DFT results

Calculations on Ag₂NiTi₄ in No. 139 with DFT (r2SCAN) yield a unit-cell volume (Z = 2) of 224.6 Å³ and a volume per atom of 16.04 Å³.

With DFT (r2SCAN), we obtain for Tb2ThNi2 in C2/m a unit-cell volume (Z = 4) of 453.0 Å³.

With DFT (r2SCAN), we obtain for B33 ZrNi in Cmcm a unit-cell volume (8 atoms) of 132.3 Å³.

With DFT (r2SCAN), we obtain for CaMn2GeN4 in P21/c a unit-cell volume (32 atoms) of 361.9 Å³.

With r²SCAN+rVV10, we obtain for Ca₂NF in No. 166 a unit-cell volume (hexagonal axes) of 181.1 Å³, a number of atoms in the cell of 12 and a volume per atom of 15.09 Å³.

With r²SCAN+D4, we obtain for W₂₆S₅₃ in No. 6 a unit-cell volume (79 atoms) of 1473 Å³.

Calculations on NiLu₂BaO₅ in No. 71 with DFT (r2SCAN) yield a unit-cell volume (Z = 2) of 237.6 Å³.

Calculations on Ni₃YSi₂ in No. 191 with PET-OMat-S (machine-learned potential) yield a unit-cell volume of 83.49 Å³, a number of atoms in the cell of 6 and a volume per atom of 13.92 Å³.

Calculations on MgAg2In in Fm-3m with DFT (PBEsol) yield a unit-cell volume of 292.2 Å³, a number of formula units Z of 4 and a volume per atom of 18.26 Å³.

With MS2, we obtain for AlZn₃ in No. 139 a unit-cell volume (Z = 2) of 117.2 Å³.

With DFT (r2SCAN), we obtain for Ni₆Pd₂Ge₇Si in No. 6 a unit-cell volume of 221.4 Å³ and a number of atoms in the cell of 16.

Calculations on A15 Nb3Pb in Pm-3n with hybrid DFT (HSE06) yield a unit-cell volume (Z = 2) of 150.9 Å³.

Calculations on GaAuS₂ in No. 9 with DFT (r2SCAN) yield a unit-cell volume of 351.2 Å³ and a number of atoms in the cell of 16.

With LAK, we obtain for Pb₂TeO₅ in No. 12 a unit-cell volume (Z = 4) of 576.2 Å³.

Calculations on CaLiAs in No. 189 with DFT (r2SCAN) yield a unit-cell volume (9 atoms) of 187.8 Å³ and a volume per atom of 20.87 Å³.

Calculations on Au₂CaP₄ in No. 139 with DFT (PBEsol) yield a unit-cell volume of 287.1 Å³, a number of formula units Z of 2 and a volume per atom of 20.51 Å³.

Calculations on YScZr6Cu4 in I4mm with DFT (PBEsol) (remark: doubtful: it relaxed to a cell whose proportions differ from the given one's by over 8%) yield a unit-cell volume of 460.9 Å³ and a number of formula units Z of 2.

Calculations on Al₄InPAs₄ in No. 160 with DFT (PBEsol) yield a unit-cell volume (hexagonal axes) of 701.6 Å³ and a number of formula units Z of 3.

With PET-OMat-S (machine-learned potential), we obtain for Al₂CoY in No. 63 a unit-cell volume (16 atoms) of 283.6 Å³.

With MACE-MPA-0+D3(BJ) (machine-learned potential), we obtain for As₄S₃Te₃ in No. 160 a unit-cell volume (hexagonal axes) of 739.0 Å³ and a number of formula units Z of 3.

With SevenNet-l3i5 (machine-learned potential), we obtain for cubic perovskite PbCsBr₃ a unit-cell volume (5 atoms) of 217.3 Å³.

With HISS, we obtain for AlTiCeLaO₆ in No. 146 a unit-cell volume (hexagonal axes, Z = 3) of 344.9 Å³ and a volume per atom of 11.50 Å³.

With SevenNet-0 (machine-learned potential), we obtain for Ti₂SnO₆ in No. 5 a unit-cell volume (18 atoms) of 353.4 Å³ and a volume per atom of 19.63 Å³.

With DFT (r2SCAN), we obtain for Ag3SbF12 in P-1 a unit-cell volume (16 atoms) of 235.8 Å³.

Calculations on Sn3Zr2SSe9 in P3m1 with rev-vdW-DF2 yield a unit-cell volume of 382.9 Å³ and a number of formula units Z of 1.

With r²SCAN+rVV10, we obtain for Be₃ZnTe₄ in No. 160 a unit-cell volume (hexagonal axes, 24 atoms) of 571.7 Å³.

Calculations on HfCs₂Cl₆ in No. 164 with HSEsol yield a unit-cell volume (9 atoms) of 273.0 Å³.

With hybrid DFT (HSE06), we obtain for NbAuLi in Cmme a unit-cell volume of 202.8 Å³ and a number of formula units Z of 4.

Calculations on TlNaKPO₄ in No. 82 with DFT (PBEsol) yield a unit-cell volume (16 atoms) of 252.8 Å³.

Calculations on cubic Na₂S with DFT (r2SCAN) yield a unit-cell volume (12 atoms) of 275.9 Å³.

With DFT (PBEsol), we obtain for BaSrCuO3 in C2/c (remark: doubtful: it relaxed to a cell whose proportions differ from the given one's by over 8%) a unit-cell volume of 371.2 Å³ and a number of atoms in the cell of 24.

Calculations on InZnRu₆V₄ in No. 139 with DFT (r2SCAN) yield a unit-cell volume (Z = 2) of 334.0 Å³.